Computed values

formula; symmetry; functional; 400–700 nm absorption cross section per volume of a sphere in water in the small-particle limit [μm²/μm³]; 700–1350 nm absorption cross section per volume of a sphere in water in the small-particle limit [μm²/μm³]
Ni2RhAl3; P4/mmm; DFT-r2SCAN; 24; 6.4
Ir2AgZn3; Cmmm; DFT-r2SCAN; 18; 5.1
Mg₂RuIn; No. 71; DFT-r2SCAN; 11; 7.7
BaAl₂; No. 227; DFT-r2SCAN; 17; 4.6
CaAu5In; I-4m2; DFT-r2SCAN; 23; 4.0
NbNiCu; No. 44; DFT-r2SCAN; 11; 4.2
LaAu2In2; P4/nmm; DFT-r2SCAN; 21; 6.1
Co₂HfGa; No. 225; DFT-r2SCAN; 11; 5.2
CaAgGa; No. 44; DFT-r2SCAN; 20; 4.3
ZrTiPd2Cu2In2; P-4m2; DFT-r2SCAN; 14; 5.8
Hf₃Pt₁₂Cu; No. 123; DFT-r2SCAN; 9.4; 3.4
Sr₂MgAu₃Ga₄; No. 115; DFT-r2SCAN; 26; 6.0